Simulation summary

crystal	symmetry	method	result
cubic Ir (100)/tetragonal MnGa (001) interface	-	r²SCAN+rVV10	work of separation 6.42 J/m²; shortest interatomic distance across the interface 2.67 angstrom
YMg3Sn6	P2_1/m	r2SCAN	occupation n_4d per Y atom 2.2; DOS-weighted average of E − E_F over occupied Y 4d states -2.19 eV; occupation n_5s per Sn atom 1.6; DOS-weighted average of E − E_F over occupied Sn 5s states -7.24 eV; occupation n_5p per Sn atom 3.0; DOS-weighted average of E − E_F over occupied Sn 5p states -2.87 eV
Cu15B16HSe31S	P1	r²SCANh	enthalpy of formation -0.2 eV atom⁻¹
Rb2PuO2Cl4	C2/m	r²SCAN+U	shortest Pu–O distance 1.73 angstrom; shortest Pu–Cl distance 2.68 angstrom; shortest Rb–Cl distance 3.38 angstrom